First-principles data

We ran r²SCAN+rVV10 with HSE06 band edges on an As_In center in wurtzite InAs (P63mc, hexagonal) (in the growth limit that most favours this defect) (remark: further charges may be stable) and found that its defect formation energy E^f for a mid-gap Fermi level is 1.18 eV.